Task: estimate the r²SCAN result for CdPdF6 [No. 148] (at a temperature of 300 K).
Answer: κ_lat (a axis) 2.5 W/(m·K), κ_L along b 2.5 W/(m·K) and c-axis lattice thermal conductivity 3.5 W/(m·K)

Task: estimate the r²SCAN result for Cs2LiRhF6 [No. 225] (in the Rb2LiRhF6 lattice).
Answer: optical transition energy (median) 12.94 eV

Q: What does r²SCAN+rVV10 give for ZnInAlTe4 [No. 82] (at a temperature of 600 K)?
A: The cutoff frequency for 50% of the phonon heat transport in 100 nm grains is 35 cm^-1 and the cutoff frequency for 90% of the phonon heat transport in 100 nm grains is 64 cm^-1.

Task: estimate the r²SCAN result for NbWB [Cmcm].
Answer: zz component of the Nb electric-field-gradient tensor in its principal axis system 2.19 ×10²¹ V/m², η_Q(Nb) 0.11, absolute value of the nuclear quadrupole coupling constant of niobium 16.9 MHz, highest ν_NQR(Nb) 2.82 MHz, zz component of the W electric-field-gradient tensor in its principal axis system 4.24 ×10²¹ V/m² and η_Q(W) 0.18

Task: estimate the r²SCAN result for Rb2Cd3ScF12 [No. 166].
Answer: plasma energy 0.43 eV, root-mean-square Fermi velocity 1.17 ×10⁵ m/s, figure of merit ρ_0λ 327 ×10⁻¹⁶ Ω m², minimum plasma energy ħω_p 0.10 eV, largest principal value of ω_p 0.53 eV and electrical resistivity times electron mean free path (ρ·λ) for transport along the best axis 222 ×10⁻¹⁶ Ω m²

Q: What does r²SCAN give for Zn2TeO5 [No. 15] (at a temperature of 300 K)?
A: The κ_lat (a axis) is 3.3 W/(m·K), the κ_L along b is 2.6 W/(m·K) and the c-axis lattice thermal conductivity is 4.0 W/(m·K).

Q: What does GGA-PBEsol give for K2Ba2BiSb [P-4m2]?
A: The lowest ω_opt(Γ) (< 0 if imaginary) is 28.68 cm^-1.

Task: estimate the r²SCAN result for Ba2H3I [No. 164].
Answer: volumetric mass density 4.71 g/cm³, energy above the lowest-energy combination of other phases -13 meV per atom and E_coh per atom 3.11 eV/atom

Task: estimate the r²SCAN+rVV10 result for LaY2Bi3 [Immm].
Answer: Bi 6p orbital occupancy per atom 3.8 and Bi 6p-band center vs. E_F (occupied states) -2.10 eV

Q: What does r²SCAN+U give for Rb2CuNi3F12 [No. 166]?
A: The site-projected magnetic moment of Cu is -1.17 Bohr magnetons and the site-projected magnetic moment of Ni is 1.50 Bohr magnetons.

Q: What does r²SCAN give for A15 W (at a temperature of 300 K)?
A: The percentage ratio of third-order to harmonic forces under classical thermal sampling is 8, the Γ_4ph as a percentage of Γ_total for heat-carrying phonons is 5 and the percentage contribution of tunneling to thermal conductivity is 1.

Q: What does GGA-PBEsol give for CuHg2InSe4 [I-42m]?
A: The lowest ω_opt(Γ) (< 0 if imaginary) is 31.81 cm^-1.

Q: What does r²SCAN+rVV10 with HSE06 band edges give for interstitial F in Nb2OF8 [P2/c]?
A: The E(+1/0) - E_VBM is 1.66 eV, the donor ionization energy (+1/0) is 4.71 eV, the acceptor ionization energy (0/−1) is 2.50 eV and the E_CBM - E(0/−1) is 3.87 eV.

Q: What does PBEsol+DMFT give for NiCu3In2 [P-3m1]?
A: The maximum long-time d-shell magnetic moment in the paramagnetic phase is 0.053 Bohr magnetons, the maximum instantaneous local moment of a d shell is 0.941 Bohr magnetons and the quasiparticle mass renormalisation is 1.140.

Q: What does r²SCAN give for ZrFe amorphous alloy (atomic ratio Zr:Fe = 72:28) (remark: a learned potential made the glass)?
A: The phonon heat capacity C_v(100 K) in the harmonic approximation is 0.221 J/g·K, the phonon heat capacity C_v(150 K) in the harmonic approximation is 0.262 J/g·K, the phonon heat capacity C_v(200 K) in the harmonic approximation is 0.280 J/g·K, the phonon heat capacity C_v(250 K) in the harmonic approximation is 0.289 J/g·K, the phonon heat capacity C_v(300 K) in the harmonic approximation is 0.294 J/g·K and the phonon heat capacity C_v(400 K) in the harmonic approximation is 0.300 J/g·K.

Task: estimate the r²SCAN result for the neutral v_F defect in CaPdF6 [No. 148] (fluorine-rich environment).
Answer: formation energy without structural relaxation 3.30 eV and ΔM_tot 1 Bohr magnetons

Task: estimate the r²SCAN result for a (100)-oriented Nb2NiP surface [No. 11] (NiP-terminated, with 2 Nb beneath).
Answer: vacuum work function 4.43 eV

Q: What does r²SCAN give for Mg2SiO4 [No. 36]?
A: The average Bader volume per Mg atom is 4.5 Å3, the average Bader volume per Si atom is 2.6 Å3 and the average Bader volume per O atom is 12.3 Å3.

Q: What does r²SCAN+rVV10 with HSE06 band edges give for tetragonal ZnP2(001)/cubic Si(110), fit 2?
A: The valence band offset of ZnP2 with respect to Si is -0.684 eV and the conduction band offset of ZnP2 with respect to Si is 0.325 eV.

Q: What does r²SCAN give for a (0001)-oriented NaTaS2 surface [No. 187]?
A: The surface ionization potential is 2.02 eV.

Q: What does HSE give for C4H8Br2O2Zn [No. 14]?
A: The calculated min. direct gap is 5.94 eV and the calculated electronic band gap E_g with SOC included is 5.84 eV.

Task: estimate the r²SCAN result for Sc4GaAs5 [No. 44] (remark: without LO-TO splitting).
Answer: ω_max(Γ) 285 cm^-1

Task: estimate the r²SCAN result for NaMgAs [No. 129].
Answer: mean phonon thermal conductivity κ_ph at a temperature of 300 K 2.575 W/(m·K), in-plane (⊥ c) lattice thermal conductivity at room temperature 3.044 W/(m·K), lattice thermal conductivity parallel to c (300 K) 1.637 W/(m·K) and mean phonon thermal conductivity κ_ph at room temperature, excluding phonon-isotope scattering 2.630 W/(m·K)

Task: estimate the r²SCAN result for RaTiGe3O9 [No. 188].
Answer: zz component of the Ra electric-field-gradient tensor in its principal axis system 32.0 ×10²¹ V/m², η_Q(Ra) 0.00, zz component of the Ti electric-field-gradient tensor in its principal axis system -0.54 ×10²¹ V/m², η_Q(Ti) 0.00, absolute value of the nuclear quadrupole coupling constant of titanium 3.22 MHz and highest ν_NQR(Ti) 0.690 MHz

Task: estimate the r²SCAN result for MgCo8Ru3 [No. 164].
Answer: volumetric mass density 9.05 g/cm³, energy above the lowest-energy combination of other phases 226 meV per atom, E_coh per atom 4.66 eV/atom and density of states at the Fermi level 1.01 per eV per atom

Task: estimate the r²SCAN and PBEsol+U result for defect chalcopyrite CoGa2S4.
Answer: maximum thickness-shear-mode (TSM) coupling coefficient k² 0.2 %, maximum clamped-film piezoelectric constant e_31,f 0.10 C/m² and maximum thin-film energy harvesting figure of merit 0.1 GPa

Task: estimate the r²SCAN result for Co5B16 [No. 51] (at a temperature of 600 K) (remark: metallic, and in good metals electrons carry most of the heat; the lattice part leaves out scattering by electrons, so may be too high).
Answer: a-axis κ_ph within one 100 nm crystallite 3.9 W/(m·K), κ_L ∥ b (within one 100 nm grain) 7.7 W/(m·K) and κ_L along c in a single 100 nm grain 5.1 W/(m·K)

Task: estimate the HSE result for four-layer hexagonal BaRuO3.
Answer: conduction-band effective mass along the lightest axis 0.86 m_0, electron effective mass along the heaviest direction 1.0 m_0, density of states effective mass for electrons 0.94 m_0, effective density of states at the conduction band edge at room temperature 2.3e+19 cm⁻³, effective mass of a hole (m*_h) 2.4 m_0 and smallest principal hole effective mass 1.6 m_0

Q: What does r²SCAN give for Zr2Ir2Ga [C2/c]?
A: The Zr 4d orbital occupancy per atom is 2.9, the Zr 4d-band center vs. E_F (occupied states) is -2.51 eV, the Ir 5d orbital occupancy per atom is 8.0, the Ir 5d-band center vs. E_F (occupied states) is -3.02 eV, the Ga 4s orbital occupancy per atom is 1.2 and the Ga 4s-band center vs. E_F (occupied states) is -7.32 eV.

Q: What does PET-OMAD-S (machine-learned potential) give for MgRh2 [No. 194]?
A: The lowest ω_opt(Γ) (< 0 if imaginary) is 44.92 cm^-1.

Task: estimate the r²SCAN result for Sc4CN [No. 10].
Answer: Fermi-level DOS projected onto Sc 3d orbitals (per eV per Sc atom) 0.86, Fermi-level DOS projected onto C 2p orbitals (per eV per C atom) 0.049 and Fermi-level DOS projected onto N 2p orbitals (per eV per N atom) 0.025

Q: What does Boltzmann equation in r²SCAN give for B2O3 [Ia-3] (temperature: 300)?
A: The mean relative spectral width of the phonon modes at room temperature from Boltzmann transport theory at the r²SCAN level is 24.40 %.